[hybrid DFT (HSE06)] Cu₂InAlO₄ [#164]: unit-cell volume (8 atoms) = 94.64 Å³
[DFT (r2SCAN)] RbBaNbS₄ [#62]: unit-cell volume = 839.4 Å³, number of atoms in the cell = 28
[DFT (r2SCAN)] BaIn₂P₂ [#11]: unit-cell volume (Z = 4) = 555.0 Å³
[DFT (r2SCAN)] Ti₄Ni₁₅Sb [#83]: unit-cell volume (20 atoms) = 232.6 Å³
[r2SCAN-L] YLa [P-3m1]: unit-cell volume = 142.7 Å³, number of formula units Z = 2
[DFT (PBE)] ordered Sn₀.₂₅Ge₀.₇₅Te [#65]: unit-cell volume (16 atoms) = 453.4 Å³, volume per atom = 28.34 Å³
[DFT (PBEsol)] ε-iron monosilicide: unit-cell volume (Z = 4) = 85.53 Å³
[OFR2] ScMoFe4 [F-43m] (remark: doubtful): unit-cell volume (Z = 4) = 308.8 Å³
[hybrid DFT (HSE06)] CuPSe [#31]: unit-cell volume = 107.0 Å³, number of formula units Z = 2, volume per atom = 17.83 Å³
[r2SCAN+rVV10] Rb₂UBr₆ [#139]: unit-cell volume (18 atoms) = 637.0 Å³
[r2SCAN+U] Na2NiRh3F12 [R-3m]: unit-cell volume (hexagonal axes, 54 atoms) = 857.5 Å³
[PET-OMAD-S (machine-learned potential)] C14 Be2V [P63/mmc]: unit-cell volume = 114.3 Å³, number of atoms in the cell = 12
[rigid-ion Morse (force field)] Sn₂SiGeO₈ [#82]: unit-cell volume = 251.8 Å³, number of formula units Z = 2
[MACE-MPA-0 (machine-learned potential)] TiMn₇In [#44] (remark: doubtful: it relaxed to a cell whose proportions differ from the given one's by over 8%): unit-cell volume (18 atoms) = 226.5 Å³
[DFT (r2SCAN)] Pd₈Pt₂Al [#12]: unit-cell volume = 325.4 Å³, number of formula units Z = 2
[PBEsol+D3(BJ)] gray arsenic [#166] (remark: doubtful: it relaxed to a cell whose proportions differ from the given one's by over 8%): unit-cell volume (hexagonal axes, 6 atoms) = 119.0 Å³, volume per atom = 19.83 Å³
[PBEsol+D3(BJ)] Li₂MgCdAs₂ [#115]: unit-cell volume = 113.6 Å³, number of atoms in the cell = 6
[revTPSS] palladium iodate [#61]: unit-cell volume (Z = 4) = 546.8 Å³
[DFT (PBE)] GaP [R-3m]: unit-cell volume (hexagonal axes) = 251.9 Å³, number of atoms in the cell = 12
[DFT (PBEsol)] Mo₃Hg [#223]: unit-cell volume = 128.5 Å³, number of atoms in the cell = 8, volume per atom = 16.07 Å³
[PBE0] SrAlGeO3(BO3) [P-3]: unit-cell volume = 229.0 Å³, number of atoms in the cell = 20
[hybrid DFT (HSE06)] CuHg₂AlS₄ [#121]: unit-cell volume (Z = 2) = 353.2 Å³, volume per atom = 22.07 Å³
[r2SCAN+rVV10] K₈PuO₆ [#148]: unit-cell volume (hexagonal axes, Z = 3) = 1100 Å³
[optB86b-vdW] antimony telluroiodide [#62]: unit-cell volume = 436.9 Å³, number of atoms in the cell = 12
[DFT (PBEsol)] RbBa2TaO5 [Immm]: unit-cell volume = 314.3 Å³, number of atoms in the cell = 18, volume per atom = 17.46 Å³
[DFT (r2SCAN)] Sr₃PtO₄ [#139]: unit-cell volume = 251.2 Å³, number of atoms in the cell = 16
[DFT (r2SCAN)] Mg₄HfIn₇ [#164]: unit-cell volume (12 atoms) = 280.0 Å³
[hybrid DFT (HSE06)] YCoNi3Sn [P2/m] (remark: doubtful: a missing or small moment may come from starting with too little spin, or none): unit-cell volume = 89.25 Å³, number of atoms in the cell = 6
[PET-OMAD-S (machine-learned potential)] WS₂O [#123]: unit-cell volume = 82.47 Å³, number of formula units Z = 1, volume per atom = 20.62 Å³
[DFT (r2SCAN)] Re₃MnIr₄ [#25]: unit-cell volume = 112.8 Å³, number of formula units Z = 1
[rVV10] C₁₀H₁₈Br₂N₄S₂Sn [#2]: unit-cell volume = 415.0 Å³, number of atoms in the cell = 37
[DFT (PBEsol)] B₄Ge [#8]: unit-cell volume = 296.3 Å³, number of atoms in the cell = 30